## Cu3Au-type PdCu3, +1.5% uniaxial strain parallel to [110]
EAM (force field) results
strain energy: 0.614 meV/atom
σ (uniaxial, tension positive): 0.958 GPa

## monoclinic Sn3GeSi8 (space group Cm), -2.25% strain along [001], no Poisson relaxation
GFN1-xTB (tight binding) results
strain energy: 3.705 meV/atom
σ (uniaxial, tension positive): -1.985 GPa

## tetragonal LaLuV2O8 (space group I-4m2), (001)-plane biaxial strain: +1%
r2SCAN+rVV10 results
strain energy: 2.011 meV/atom
average of the two in-plane principal stresses (tension taken as positive): 2.272 GPa

## monoclinic SnGe5SeTe5 (space group Cm), -3% uniaxial strain parallel to [001]
r2SCAN results
strain energy: 4.606 meV/atom
σ (uniaxial, tension positive): -1.694 GPa

## tetragonal Ti4CoCu3 (space group I4mm), (001)-plane biaxial strain: -0.8%
EAM (force field) results
strain energy: 0.395 meV/atom
average of the two in-plane principal stresses (tension taken as positive): -0.537 GPa

## trigonal Au7Ni2 (space group P-31m), -0.5% uniaxial strain parallel to [1-100]
EAM (force field) results
strain energy: 0.125 meV/atom
σ (uniaxial, tension positive): -0.508 GPa

## NbSe2Cl2, 2D sheet, in-plane uniaxial ε = -1%, ⊥ shortest lattice translation
PET-MAD-S 1.6 (machine-learned potential) results
strain energy: 0.580 meV/atom
uniaxial stress (tension positive): -0.519 N/m

## wurtzite zinc sulfide, (10-10)-plane biaxial strain: -1%
Stillinger-Weber (force field) results
strain energy: 1.285 meV/atom
average of the two in-plane principal stresses (tension taken as positive): -1.067 GPa

## zirconium carbosulfide MAX phase, (10-10)-plane biaxial strain: +3%
PET-OMat-S (machine-learned potential) results
strain energy: 27.66 meV/atom
average of the two in-plane principal stresses (tension taken as positive): 8.814 GPa

## hexagonal Ta6FeAlGa (space group P-6), -0.5% uniaxial strain parallel to [0001]
PET-MAD-S 1.6 (machine-learned potential) results
strain energy: 0.305 meV/atom
σ (uniaxial, tension positive): -0.902 GPa

## rhombohedral graphite (carbon), -1% uniaxial strain parallel to [11-20]
LDA results
strain energy: 3.119 meV/atom
σ (uniaxial, tension positive): -10.88 GPa

## monoclinic La3AsS3 (space group P21/m), +0.8% uniaxial strain parallel to [001]
r2SCAN results
strain energy: 0.431 meV/atom
σ (uniaxial, tension positive): 0.588 GPa

## Al2AsSb (space group P-4m2), -1% uniaxial strain along [110]
r2SCAN results
strain energy: 0.561 meV/atom
σ (uniaxial, tension positive): -0.682 GPa

## D022 VNi3, [100], [001] shear strain component = +2.25%
PET-OMat-S (machine-learned potential) results
strain energy: 2.306 meV/atom
shear stress: 2.954 GPa

## trigonal Ga3Al3As2Sb4 (space group P3m1), (10-10)-plane biaxial strain: -1.6%
r2SCAN results
strain energy: 5.415 meV/atom
average of the two in-plane principal stresses (tension taken as positive): -2.060 GPa

## trigonal MoSiGe (space group P3212), (0001)-plane biaxial strain: +0.75%
r2SCAN results
strain energy: 1.808 meV/atom
average of the two in-plane principal stresses (tension taken as positive): 2.682 GPa

## rhombohedral TeSeO6 (space group R-3), +2.4% strain along [0001], no Poisson relaxation
rev-vdW-DF2 results
strain energy: 4.776 meV/atom
σ (uniaxial, tension positive): 5.718 GPa

## γ-SrRh2As2, +1.2% uniaxial strain parallel to [001]
CHGNet 0.3.0 (machine-learned potential) results
strain energy: 0.283 meV/atom
σ (uniaxial, tension positive): 0.363 GPa

## rhombohedral InNiF6 (space group R-3), +3% uniaxial strain parallel to [0001]
PBEsol results
remark: doubtful
strain energy: 2.195 meV/atom
σ (uniaxial, tension positive): 1.921 GPa

## cubic strontium hexafluorogermanate (space group Fm-3m), (111)-plane biaxial strain: -1.2%
r2SCAN results
strain energy: 0.574 meV/atom
average of the two in-plane principal stresses (tension taken as positive): -0.409 GPa

## tetragonal cesium copper tribromide (space group I4/mmm), +0.8% uniaxial strain parallel to [001]
PBEsol results
strain energy: 0.105 meV/atom
σ (uniaxial, tension positive): 0.196 GPa

## triclinic Ru3As7P5 (space group P1), +2% uniaxial strain parallel to [010]
PBEsol results
strain energy: 3.871 meV/atom
σ (uniaxial, tension positive): 3.591 GPa

## trigonal B2NP (space group P3m1), (11-20)-plane biaxial strain: +1.5%
WC results
strain energy: 7.032 meV/atom
average of the two in-plane principal stresses (tension taken as positive): 8.229 GPa

## TaNb4Ru5 (space group P2/m), +2.4% uniaxial strain along [001], other dimensions held
PBEsol results
remark: doubtful
strain energy: 9.444 meV/atom

## cubic Ti3Ag (space group Pm-3n), (001) in-plane biaxial strain of -3%, no out-of-plane cell relaxation
EAM (force field) results
strain energy: 27.20 meV/atom
average of the two in-plane principal stresses (tension taken as positive): -8.575 GPa

## trigonal InGa5Bi6 (space group P3m1), (0001)-plane biaxial strain: -3%
PBEsol results
remark: doubtful
strain energy: 14.96 meV/atom

## monoclinic ScGaAl2N4 (space group Pm), (100)-plane biaxial strain: -1%
PET-OMat-S (machine-learned potential) results
strain energy: 2.487 meV/atom
average of the two in-plane principal stresses (tension taken as positive): -3.390 GPa

## orthorhombic Y7Ni2TeSe (space group Imm2), -1% uniaxial strain parallel to [001]
PBEsol results
strain energy: 0.498 meV/atom
σ (uniaxial, tension positive): -0.702 GPa

## wurtzite magnesium telluride, (0001)-plane biaxial strain: +1.5%
PBEsol+D3(BJ) results
strain energy: 2.597 meV/atom
average of the two in-plane principal stresses (tension taken as positive): 0.862 GPa

## TiAl3-type TaPd3, +2.4% strain along [100], no Poisson relaxation
SevenNet-l3i5 (machine-learned potential) results
strain energy: 7.244 meV/atom
σ (uniaxial, tension positive): 6.024 GPa

## delafossite InAgO2 (space group R-3m), [1-100], [11-20] shear strain component = +2.25%
r2SCAN results
strain energy: 1.339 meV/atom
shear stress: 1.194 GPa

## monoclinic Fe3Ni (space group P2/m), +1% uniaxial strain parallel to [100]
SevenNet-l3i5 (machine-learned potential) results
strain energy: 0.885 meV/atom
σ (uniaxial, tension positive): 2.354 GPa